Calculated properties

According to r2SCAN meta-GGA, LaCuAu (space group P-6m2) has a bulk modulus B0 of 82 GPa.

At the r2SCAN meta-GGA level, Mn2CoGa (space group Imm2) shows a bulk modulus B0 of 115 GPa.

At the r2SCAN meta-GGA level, SrAs2O6 (space group P-31m) shows a bulk modulus B0 of 126 GPa.

According to r2SCAN meta-GGA, CsCl-type GdZn has a bulk modulus B0 of 62 GPa.